O6 Sn2 Ta1 in P-3, no. 147 by r²SCAN+rVV10 => volume of the conventional unit cell 232.2 Å³, number of formula units Z 2, volume per atom 12.90 Å³
YSbO3 in R3m by WC => conventional cell volume (hexagonal axes) 261.4 Å³, number of atoms in the cell 15
NaCl-type gadolinium arsenide by B3LYP => volume of the conventional unit cell (8 atoms) 212.2 Å³
Ni1 S6 Ta3 in P6_322, no. 182 by r2SCAN => volume of the unit cell (Z = 2) 346.2 Å³
Cd4 Pb2 Se3 Te3 in Cm, no. 8 by HSE06 => cell volume 813.9 Å³, number of formula units Z 2
F6 Fe2 Ni1 in Cmmm, no. 65 by r²SCAN+U => unit cell volume (36 atoms) 427.7 Å³, volume per atom 11.88 Å³
Sc2InAlN4 in C2/m by PBE => volume of the conventional unit cell 177.8 Å³, number of atoms in the cell 16, volume per atom 11.11 Å³
Li2 Pt1 in P6_3/mmc, no. 194 by PBEsol => unit cell volume 78.86 Å³, number of atoms in the cell 6
Cd1 Cl6 K1 Sb1 in P312, no. 149 by SevenNet-0+D3(BJ) (machine-learned potential) => unit cell volume (Z = 1) 270.7 Å³
C1 Nb2 S2 in P3m1, no. 156 by HSE06+D3 => unit cell volume (5 atoms) 73.80 Å³
full-Heusler Co2TiSn by optB86b-vdW => unit cell volume 220.6 Å³, number of formula units Z 4, volume per atom 13.79 Å³
Cu2 Ge1 S1 Te3 Zn1 in Cm, no. 8 by r2SCAN => unit cell volume 396.8 Å³, number of formula units Z 2